{"compound": "Li10ZnAgCu2", "space_group": "C2", "method": "HSE12", "unit cell volume (Z = 2) [Å³]": 451.2}
{"compound": "TiMnIrGe", "space_group": "F-43m", "method": "vdW-DF3-opt1", "unit cell volume [Å³]": 211.1, "number of formula units Z": 4}
{"compound": "Fe4GaAl3", "space_group": "Cmmm", "method": "r2SCAN meta-GGA", "unit cell volume (16 atoms) [Å³]": 206.9}
{"compound": "TaMoN", "space_group": "P4/nmm", "method": "optPBE-vdW", "unit cell volume (Z = 2) [Å³]": 75.72}
{"compound": "InAl3N2P2", "space_group": "P3m1", "method": "PET-MAD-S 1.6 (machine-learned potential)", "unit cell volume [Å³]": 127.5, "number of formula units Z": 1}
{"compound": "BiRuO3", "space_group": "R3c", "method": "DFT (PBEsol)", "unit cell volume (hexagonal axes, 30 atoms) [Å³]": 353.4}
{"compound": "In2UO6", "space_group": "Pbcn", "method": "r2SCAN+rVV10", "unit cell volume [Å³]": 473.8, "number of atoms in the cell": 36}
{"compound": "LiMgSc8Cd2Zn4", "space_group": "P2/m", "method": "DFT (PBEsol)", "unit cell volume (Z = 1) [Å³]": 312.9}